{"formula": "Al2Au2Th", "sg": "P4/nmm", "xc": "PBEsol + SOC", "resistivity at 300 K [μΩ cm]": 27.0}
{"formula": "Mo2WTaN4", "sg": "Amm2", "xc": "r2SCAN", "resistivity at 300 K [μΩ cm]": 48.8}
{"formula": "Ti2SnC MAX phase", "sg": "P63/mmc", "xc": "r2SCAN", "resistivity at 300 K [μΩ cm]": 14.0}
{"formula": "InPtRh2", "sg": "I4/mmm", "xc": "r2SCAN", "resistivity at 300 K [μΩ cm]": 58.7}